Calculated properties

crystal; space group; theory; remark; ratio of bulk modulus to shear modulus; longitudinal sound velocity [km/s]; shear sound velocity [km/s]; mean acoustic wave velocity [km/s]; Debye temperature TD [K]; κ_min [W/m-K]
Rb3InS3; C2/m; r²SCAN+rVV10; -; 2.62; 3.14; 1.58; 1.77; 164; 0.34
Mg2Ga6Sn; Imm2; r2SCAN; metallic, and in good metals electrons carry most of the heat; 2.55; 3.97; 2.02; 2.26; 248; 0.60
BaNiPu2S4; Cmcm; r2SCAN; -; 1.81; 4.02; 2.27; 2.53; 264; 0.59
strontium hydroxide bromide (Sr(OH)Br); C2/m; r2SCAN; -; 2.62; 3.41; 1.71; 1.92; 208; 0.50
SmCuPb; P63/mmc; r2SCAN; metallic, and in good metals electrons carry most of the heat; 1.67; 3.65; 2.11; 2.34; 243; 0.53
RhZr3S6; R-3; r2SCAN; metallic, and in good metals electrons carry most of the heat; 1.56; 5.36; 3.15; 3.50; 384; 0.89
C14H12B2O4; P21/c; r²SCAN+rVV10; -; 1.71; 5.41; 3.10; 3.44; 484; 1.4
PdCu4Au5; P4/mmm; r2SCAN; metallic, and in good metals electrons carry most of the heat; 5.32; 3.65; 1.41; 1.60; 194; 0.60
MgPdAl3; Pnma; r2SCAN; metallic, and in good metals electrons carry most of the heat; 2.72; 5.67; 2.82; 3.16; 362; 0.93
K2PdS2; Immm; r2SCAN; -; 1.90; 4.35; 2.42; 2.70; 278; 0.61
La2Ga3Ge; Pmm2; r2SCAN; metallic, and in good metals electrons carry most of the heat; 1.31; 4.81; 2.96; 3.27; 340; 0.73
SrCaCu4Ge2; P-6m2; r2SCAN; metallic, and in good metals electrons carry most of the heat; 1.87; 4.44; 2.48; 2.76; 307; 0.73
BaCu2SiSe3S; P1; r²SCAN+rVV10; -; 2.29; 3.58; 1.88; 2.10; 217; 0.49
CrSnSe3; R-3; r²SCAN+rVV10; -; 2.12; 3.34; 1.80; 2.01; 208; 0.47
CuAl3Se5; P1; r2SCAN; -; 1.66; 4.40; 2.55; 2.83; 294; 0.65
spinel MnSc2Se4; -; r2SCAN; -; 2.73; 4.64; 2.30; 2.58; 264; 0.61
Tl6UO6; R-3; r2SCAN; -; 2.17; 2.13; 1.14; 1.27; 138; 0.33
V3Ru3Si2; R3m; r2SCAN; metallic, and in good metals electrons carry most of the heat; 2.08; 7.09; 3.84; 4.29; 546; 1.5
dichromium carbide (Cr2C); P-31m; r2SCAN; metallic, and in good metals electrons carry most of the heat; 1.28; 7.23; 4.48; 4.94; 673; 1.9
AgPt(PO4)2; P-1; r2SCAN; metallic, and in good metals electrons carry most of the heat; 1.08; 3.73; 2.40; 2.63; 332; 0.85
PdGeTe3; C2/m; r²SCAN+rVV10; -; 1.80; 2.63; 1.48; 1.65; 158; 0.32
Zn2Fe2OTe3; P-4m2; r2SCAN; -; 2.90; 3.85; 1.87; 2.10; 221; 0.52
La3Rh2Ag2Si4; Immm; r2SCAN; metallic, and in good metals electrons carry most of the heat; 2.01; 5.05; 2.76; 3.08; 334; 0.78
RbInF4·2H2O; C2/c; r2SCAN; -; 2.45; 3.27; 1.68; 1.88; 241; 0.68
Sc2Ir4GaAl; P4/mmm; r2SCAN; metallic, and in good metals electrons carry most of the heat; 1.91; 5.22; 2.90; 3.23; 390; 1.0
La3SbN; P63/mmc; r²SCAN+rVV10; metallic, and in good metals electrons carry most of the heat; 2.06; 3.79; 2.06; 2.29; 231; 0.50
Ca8In2Ge; C2/m; r2SCAN; metallic, and in good metals electrons carry most of the heat; 1.52; 4.24; 2.51; 2.78; 260; 0.51
FeVTe3; P21/m; r²SCAN+rVV10; metallic, and in good metals electrons carry most of the heat; 1.52; 2.84; 1.68; 1.86; 187; 0.39
Ba6Te5S; C2/m; r²SCAN+rVV10; -; 1.73; 3.46; 1.98; 2.20; 189; 0.35
ScMnNiSi2; I-4m2; r2SCAN; metallic, and in good metals electrons carry most of the heat; 1.87; 6.62; 3.70; 4.12; 502; 1.3
SrMgPt2Zn2; P-3m1; r2SCAN; metallic, and in good metals electrons carry most of the heat; 2.69; 3.65; 1.82; 2.04; 225; 0.55
CaHfRh; P4/nmm; r2SCAN; metallic, and in good metals electrons carry most of the heat; 3.37; 3.48; 1.61; 1.81; 186; 0.44